DFT results

La2Rh6SnB (R-3m); r2SCAN; energy above the hull (EAH): 78 meV per atom; E$_{coh}$ per atom: 5.62 eV/atom; DOS at E$_F$: 0.63 per eV per atom; unenhanced Sommerfeld coefficient γ: 14.9 mJ/(mol K²); density: 9.20 g/cc; spin-orbit-corrected formation energy per atom: -0.626 eV/atom
K3PdPu2O9 (P-3m1); r2SCAN; energy above the hull (EAH): 85 meV per atom; E$_{coh}$ per atom: 4.72 eV/atom; DOS at E$_F$: 0.22 per eV per atom; unenhanced Sommerfeld coefficient γ: 7.8 mJ/(mol K²); density: 6.72 g/cc; spin-orbit-corrected formation energy per atom: -2.202 eV/atom
YRhCuAu (Pmmm, orthorhombic); r2SCAN; energy above the hull (EAH): 81 meV per atom; E$_{coh}$ per atom: 4.77 eV/atom; DOS at E$_F$: 0.11 per eV per atom; unenhanced Sommerfeld coefficient γ: 1.04 mJ/(mol K²); density: 11.12 g/cc; spin-orbit-corrected formation energy per atom: -0.566 eV/atom
In3SbTe2 (Immm); r²SCAN+rVV10; energy above the hull (EAH): 43 meV per atom; E$_{coh}$ per atom: 2.94 eV/atom; DOS at E$_F$: 0.27 per eV per atom; unenhanced Sommerfeld coefficient γ: 3.84 mJ/(mol K²); density: 6.92 g/cc; spin-orbit-corrected formation energy per atom: -0.313 eV/atom
BaMgIn2 (R-3m); r2SCAN; energy above the hull (EAH): 82 meV per atom; E$_{coh}$ per atom: 2.56 eV/atom; DOS at E$_F$: 0.51 per eV per atom; unenhanced Sommerfeld coefficient γ: 4.76 mJ/(mol K²); density: 4.94 g/cc
Sr$_2$YZn$_6$ (P6/mmm, hexagonal); r2SCAN; energy above the hull (EAH): 65 meV per atom; E$_{coh}$ per atom: 2.11 eV/atom; DOS at E$_F$: 0.75 per eV per atom; unenhanced Sommerfeld coefficient γ: 15.84 mJ/(mol K²); density: 5.27 g/cc
Na15Pb4 (I-43d); r2SCAN; energy above the hull (EAH): 0.0 meV per atom; E$_{coh}$ per atom: 1.66 eV/atom; DOS at E$_F$: 0.45 per eV per atom; unenhanced Sommerfeld coefficient γ: 19.9 mJ/(mol K²); density: 3.39 g/cc; spin-orbit-corrected formation energy per atom: -0.239 eV/atom
Sr$_2$Sn$_3$ (P4/mbm, tetragonal); r2SCAN; energy above the hull (EAH): 54 meV per atom; E$_{coh}$ per atom: 3.30 eV/atom; DOS at E$_F$: 0.47 per eV per atom; unenhanced Sommerfeld coefficient γ: 5.55 mJ/(mol K²); density: 5.43 g/cc; spin-orbit-corrected formation energy per atom: -0.629 eV/atom